r2SCAN+rVV10 predicts that Cs₂NaYBr₆ in P2₁/c has an energy above the convex hull of 0.0 meV atom⁻¹, an atomisation energy per atom of 3.70 eV per atom and a density ρ of 4.04 g/cm3. In experiments on Cs2NaYBr6 (Fm-3m), the density is 3.9 g/cm³ (Ce-doped). r2SCAN+U predicts that ZrWO4 in I41/amd has an average linear thermal expansion coefficient at 1000 K of 9.5 ppm/K and an average linear thermal expansion coefficient at 1300 K of 9.6 ppm/K. r2SCAN+rVV10 shifted to the HSE06 gap predicts that gamma-copper(I) iodide has an α_dir(589 nm) of 0.00 per μm and a maximum theoretical PV efficiency for a 0.5-micrometer-thick absorber (direct absorption only) of 7.7 %. r2SCAN meta-GGA gives KCaBrI₂(010) in P2₁/m (9.2 Å thick film) a surface electron affinity of 1.91 eV.